{"formula": "Al2Te3", "sg": "Imm2, orthorhombic", "xc": "r2SCAN+rVV10", "shear modulus [GPa]": 18, "Young's modulus [GPa]": 46}
{"formula": "Heusler Co2MnSi", "sg": "Fm-3m", "xc": "r²SCAN", "shear modulus [GPa]": 129, "Young's modulus [GPa]": 328}